Calculations on GaIn$_{2}$AgBa in #107 with r2SCAN yield a mean Bader basin volume (Ba) of 27.8 Å³, a mean Bader basin volume (Ag) of 25.7 Å³, a mean Bader basin volume (In) of 26.4 Å³ and a mean Bader basin volume (Ga) of 24.3 Å³.
With r2SCAN, we obtain for CrZnCa$_{2}$N$_{4}$ in #31 (remark: elastically unstable) an elastic constant (C44) of 44.0 GPa, an elastic constant (C55) of 66.7 GPa and an elastic constant (C66) of -41.9 GPa.
Calculations on OsAg$_{2}$BaBr$_{8}$ in #2 with r2SCAN+rVV10 yield a Neel temperature of 54 K, a mean field temperature of 135 K, a Curie Weiss temperature of -136 K, a magnon bandwidth of 36 meV, a fastest magnon speed of 33 km/s and a slowest magnon speed of 6.7 km/s.
Calculations on electrons in the conduction band of AgBaSF in #129 with r2SCAN + SOC yield a Seebeck coefficient at 900 K (doping 1e+18 per cm³) of -532 μV/K, a Seebeck coefficient at 900 K (doping 1e+19 per cm³) of -336 μV/K and a Seebeck coefficient at 900 K (doping 1e+20 per cm³) of -156 μV/K.
Calculations on an Au$_{2}$YMg$_{2}$(100) slab in #139 (6.1 Å film) with TM (remark: doubtful: it includes the strain energy of another functional's geometry) yield a surface energy of 1.18 J/m2.
Calculations on the point defect V$_{Zn}$ in defect chalcopyrite zinc thiogallate with r2SCAN with HSE06 band edges (remark: further charges may be stable) yield a transition level above valence band (-1/-2) of 1.43 eV and a transition level below conduction band (-1/-2) of 2.12 eV.
Calculations on AcLaK$_{2}$S$_{4}$ in #10 with HSE06 yield a computed band gap of 3.58 eV.
Calculations on GaPt$_{2}$Ca$_{2}$ in #15 with r2SCAN yield a nearest neighbours (Pt–Ga) of 2.53 Å and a nearest neighbours (Ca–Pt) of 3.03 Å.
With MACE-MPA-0 (machine-learned potential), we obtain for Ga$_{2}$MnV in #216 a lowest optical phonon at the zone centre (negative if imaginary) of 116.9 cm⁻¹.
Calculations on Pa$_{2}$NiO$_{6}$ in #58 with HSE06 yield a sizes of the largest moments within atomic spheres (Ni) of 1.71 μB.
With PBEsol+DMFT, we obtain for GaCo$_{2}$Hf in #131 a largest lasting moment of a d shell in the paramagnet of 0.268 μB, a largest instantaneous moment of a d shell of 1.420 μB and a mass enhancement of the quasiparticles of 1.481.
Calculations on LiInThCl6 in P-31c with r2SCAN+rVV10 yield an electrons per atom (filled shells, In 5s) of 2.0, a band centre from the valence band top (filled shells, In 5s) of -1.78 eV, an electrons per atom (filled shells, In 5p) of 0.7, an electrons per atom (filled shells, Th 6d) of 2.0, an electrons per atom (filled shells, Th 5f) of 0.6 and a band centre from the valence band top (filled shells, Th 5f) of -2.48 eV.
With r2SCAN+rVV10, we obtain for GeSbTe3 in R-3 a bulk modulus of 25 GPa.
Calculations on NaCo(CO3)(SO4) in P1 with r2SCAN+U yield a net magnetic moment of 0.00 μB/atom.
Calculations on L12 Rh$_{3}$V (+1.5% uniaxial strain along [111]) with PBEsol+DMFT yield a largest lasting moment of a d shell in the paramagnet of 0.128 μB, a largest instantaneous moment of a d shell of 1.863 μB and a mass enhancement of the quasiparticles of 1.204.
Calculations on Cu$_{2}$SrP$_{2}$ in #139 with r2SCAN yield a plasma frequency of 2.49 eV, a rms Fermi velocity of 4.38 ×10⁵ m/s, a resistivity times mean free path of 37.8 ×10⁻¹⁶ Ω m², a lowest plasma frequency of 2.46 eV, a highest plasma frequency of 2.51 eV and a resistivity times mean free path along best axis of 34.6 ×10⁻¹⁶ Ω m².
With PET-OMAD-S (machine-learned potential), we obtain for V$_{2}$Li$_{2}$MgBaO$_{8}$ in #147 a lowest optical phonon at the zone centre (negative if imaginary) of 91.74 cm⁻¹.
With r2SCAN+rVV10, we obtain for NbSeCl$_{3}$ in #13 a computed band gap of 1.02 eV.
Calculations on NiMg$_{4}$Sb in #71 with r2SCAN yield a mean Bader basin volume (Mg) of 8.4 Å³, a mean Bader basin volume (Ni) of 36.2 Å³ and a mean Bader basin volume (Sb) of 54.8 Å³.
Calculations on CaMoF5 in P21/c with r2SCAN+U yield a Curie temperature of 3.6 K, a mean field temperature of 8.6 K, a Curie Weiss temperature of 8.6 K, a magnon bandwidth of 2.8 meV, a spin wave stiffness of 2.5 meV Å² and an exchange stiffness of 0.03 pJ/m.
Calculations on CrNb$_{4}$ in #87 with PET-OMat-S (machine-learned potential) yield a lowest optical phonon at the zone centre (negative if imaginary) of 131.7 cm⁻¹.
With r2SCAN, we obtain for Ti2MoMn in P4/mmm a reflectance (450 nm) of 51 %, a reflectance (550 nm) of 57 %, a reflectance (633 nm) of 60 % and a reflectance (650 nm) of 61 %.
With GFN1-xTB (tight binding), we obtain for SC16 GaAs in Pa-3 a bulk modulus of 55 GPa. When GaAs (F-43m) is measured, the bulk modulus is 74.7 GPa.
With r2SCAN, we obtain for NbHfP in #189 a volume of 16.7 Å³/atom.